Computed values

As7 Bi1 Ga8 in F-43m | r2SCAN | unit cell volume (Z = 4): 1523 Å³
FeH(OH)F₂·H₂O in Cm | r2SCAN+rVV10 | volume of the unit cell (36 atoms): 322.9 Å³
Li1 O4 W2 in Fd-3m | PET-OMAD-S (machine-learned potential) | conventional cell volume (56 atoms): 565.7 Å³
Al1 Ga2 N3 in Cc | PET-OMat-S (machine-learned potential) | conventional cell volume: 272.9 Å³ | number of formula units Z: 4 | volume per atom: 11.37 Å³
K2S in Fm-3m | PET-OMat-S (machine-learned potential) | cell volume: 416.8 Å³ | number of formula units Z: 4
V3Te2 in I4/mmm | LDA | volume of the conventional unit cell: 182.8 Å³ | number of formula units Z: 2
Co1 Ho3 Si2 in Pnma | r2SCAN | unit cell volume (Z = 4): 508.8 Å³
Au8Zn in Immm | r2SCAN | volume of the conventional unit cell: 308.9 Å³ | number of formula units Z: 2
Pd1 W3 in Pm-3n | PBEsol | conventional cell volume (8 atoms): 122.9 Å³ | volume per atom: 15.37 Å³
Br6 Dy1 Li1 Rb2 in Fm-3m | r2SCAN+rVV10 | volume of the unit cell: 1277 Å³ | number of atoms in the cell: 40 | volume per atom: 31.92 Å³
C2 Cd1 O6 Zn1 in R-3 | PBE | volume of the conventional unit cell (hexagonal axes): 326.3 Å³ | number of formula units Z: 3 | volume per atom: 10.88 Å³
γ-CsPbI₃ in Pnma | r2SCAN+rVV10 | conventional cell volume (Z = 4): 934.2 Å³
rhombohedral KNbO3 in R3m | HSE12 | volume of the unit cell (hexagonal axes, 15 atoms): 192.8 Å³ | volume per atom: 12.85 Å³
TaPtNi2 in P4/mmm | r2SCAN+rVV10 | conventional cell volume (Z = 1): 52.81 Å³
fluorapatite (Ca₅(PO₄)₃F) | BEEF-vdW | conventional cell volume: 546.4 Å³ | number of atoms in the cell: 42
Co5 Nb1 in Cmmm | r2SCAN | unit-cell volume: 140.3 Å³ | number of atoms in the cell: 12
alpha-quartz SiO2 in P3221 | WC | cell volume (Z = 3): 116.5 Å³
Pa1 S6 Tl2 Tm2 in C2/m | r2SCAN+rVV10 | cell volume V (Z = 2): 608.3 Å³
Au4 V1 in I4/m | PBE | unit cell volume (10 atoms): 171.7 Å³ | volume per atom: 17.17 Å³
B4 Be1 in Fmm2 | PBE | unit cell volume (20 atoms): 131.6 Å³
Cu5 Ni1 Pt4 in P4/mmm | PBEsol | unit cell volume: 128.0 Å³ | number of atoms in the cell: 10
MoSiC2 in P3m1 | LDA | conventional cell volume (8 atoms): 89.12 Å³
Ca2 K3 Np1 O6 in C2/m | r2SCAN+U | cell volume: 385.0 Å³ | number of formula units Z: 2
Ba2SbH in P4/nmm | r2SCAN | conventional cell volume: 258.0 Å³ | number of atoms in the cell: 8 | volume per atom: 32.26 Å³